Computed values

Calculations on RbMgI3 (space group Pnma) (at 300 K) with r²SCAN+rVV10 yield a lattice thermal conductivity within one 100 nm grain (a) of 0.47 W/(m K), a lattice thermal conductivity within one 100 nm grain (b) of 0.93 W/(m K) and a lattice thermal conductivity within one 100 nm grain (c) of 0.37 W/(m K).

With r2SCAN meta-GGA, we obtain for alpha-Gd2S3 (at 300 K) a lattice thermal conductivity within one 100 nm grain (a) of 1.5 W/(m K), a lattice thermal conductivity within one 100 nm grain (b) of 2.9 W/(m K) and a lattice thermal conductivity within one 100 nm grain (c) of 1.3 W/(m K).

Calculations on Ga2Se5 (space group I4/m) (at 300 K) with r²SCAN+rVV10 yield a lattice thermal conductivity within one 100 nm grain (a) of 1.9 W/(m K), a lattice thermal conductivity within one 100 nm grain (b) of 1.9 W/(m K) and a lattice thermal conductivity within one 100 nm grain (c) of 3.0 W/(m K).

Calculations on Eu1 K1 Mo2 O8 (space group No. 2) (at 300 K) with r2SCAN meta-GGA yield a lattice thermal conductivity within one 100 nm grain (a) of 1.6 W/(m K), a lattice thermal conductivity within one 100 nm grain (b) of 1.5 W/(m K) and a lattice thermal conductivity within one 100 nm grain (c) of 0.99 W/(m K).

With r2SCAN meta-GGA, we obtain for Al4 As2 O9 (space group No. 55) (at 600 K) a lattice thermal conductivity within one 100 nm grain (a) of 4.3 W/(m K), a lattice thermal conductivity within one 100 nm grain (b) of 5.1 W/(m K) and a lattice thermal conductivity within one 100 nm grain (c) of 6.7 W/(m K).

Calculations on Mg2ScTaO6 (space group R3) (at 300 K) with r2SCAN meta-GGA yield a lattice thermal conductivity within one 100 nm grain (a) of 4.8 W/(m K), a lattice thermal conductivity within one 100 nm grain (b) of 4.8 W/(m K) and a lattice thermal conductivity within one 100 nm grain (c) of 4.7 W/(m K).

With r2SCAN meta-GGA, we obtain for Ge1 O6 Ta2 (space group No. 9) (at 600 K) a lattice thermal conductivity within one 100 nm grain (a) of 1.8 W/(m K), a lattice thermal conductivity within one 100 nm grain (b) of 2.3 W/(m K) and a lattice thermal conductivity within one 100 nm grain (c) of 3.1 W/(m K).

Calculations on Li4SrN2 (space group I41/amd) (at 300 K) with r2SCAN meta-GGA yield a lattice thermal conductivity within one 100 nm grain (a) of 8.5 W/(m K), a lattice thermal conductivity within one 100 nm grain (b) of 8.5 W/(m K) and a lattice thermal conductivity within one 100 nm grain (c) of 2.0 W/(m K).

Calculations on RbBi3S5 (space group Pnma) (at 300 K) with r²SCAN+rVV10 yield a lattice thermal conductivity within one 100 nm grain (a) of 0.42 W/(m K), a lattice thermal conductivity within one 100 nm grain (b) of 1.4 W/(m K) and a lattice thermal conductivity within one 100 nm grain (c) of 0.40 W/(m K).

Calculations on S3 Sr2 Zn1 (space group No. 62) (at 600 K) with r2SCAN meta-GGA yield a lattice thermal conductivity within one 100 nm grain (a) of 0.83 W/(m K), a lattice thermal conductivity within one 100 nm grain (b) of 1.3 W/(m K) and a lattice thermal conductivity within one 100 nm grain (c) of 0.76 W/(m K).

Calculations on ThOS (space group P4/nmm) (at 600 K) with r2SCAN meta-GGA yield a lattice thermal conductivity within one 100 nm grain (a) of 4.2 W/(m K), a lattice thermal conductivity within one 100 nm grain (b) of 4.2 W/(m K) and a lattice thermal conductivity within one 100 nm grain (c) of 2.1 W/(m K).

Calculations on Co1 O5 Sn2 (space group No. 63) (at 300 K) with r²SCAN+U yield a lattice thermal conductivity within one 100 nm grain (a) of 4.5 W/(m K), a lattice thermal conductivity within one 100 nm grain (b) of 4.2 W/(m K) and a lattice thermal conductivity within one 100 nm grain (c) of 4.7 W/(m K).

Calculations on O3 Sr1 Te1 (space group No. 14) (at 300 K) with r2SCAN meta-GGA yield a lattice thermal conductivity within one 100 nm grain (a) of 1.3 W/(m K), a lattice thermal conductivity within one 100 nm grain (b) of 1.8 W/(m K) and a lattice thermal conductivity within one 100 nm grain (c) of 1.7 W/(m K).

With r2SCAN meta-GGA, we obtain for Y2HfO5 (space group Pnma) (at 300 K) a lattice thermal conductivity within one 100 nm grain (a) of 2.5 W/(m K), a lattice thermal conductivity within one 100 nm grain (b) of 6.2 W/(m K) and a lattice thermal conductivity within one 100 nm grain (c) of 2.6 W/(m K).

Calculations on Cu2 Ga2 S1 Te3 (space group No. 5) (at 600 K) with r²SCAN+rVV10 yield a lattice thermal conductivity within one 100 nm grain (a) of 2.1 W/(m K), a lattice thermal conductivity within one 100 nm grain (b) of 2.2 W/(m K) and a lattice thermal conductivity within one 100 nm grain (c) of 2.2 W/(m K).

Calculations on Ga1 I3 O9 (space group No. 173) (at 300 K) with r2SCAN meta-GGA yield a lattice thermal conductivity within one 100 nm grain (a) of 1.4 W/(m K), a lattice thermal conductivity within one 100 nm grain (b) of 1.4 W/(m K) and a lattice thermal conductivity within one 100 nm grain (c) of 1.4 W/(m K).